Simulation summary

Crystal & Symmetry & Case & Functional & Result \\
\hline
TbIG (terbium iron garnet) & - & - & HSE06+D3 & K$_{0}$ 175 GPa \\
Sc$_{3}$Ti$_{5}$N$_{8}$ (scandium titanium nitride) & R$\bar{3}$m, No. 166 & -2% uniaxial strain along [1-100] & PBEsol & electronic DOS in a window of about ±0.4 eV centered on the Fermi energy 0.338 states/eV per atom; ΔE vs. the undeformed cell 5.863 meV per atom; σ (uniaxial, tension positive) -9.262 GPa \\
SnO (tin monoxide) & Pmn2$_{1}$, No. 31 & - & LDA & lowest zone-center optical phonon frequency (negative if imaginary) 100.1 1/cm \\
Mg$_{2}$Si$_{3}$O$_{8}$(110) & C2/m, No. 12 & 14.2 Å film & SevenNet-l3i5 (machine-learned potential) & specific surface energy 1.21 J/m^2 \\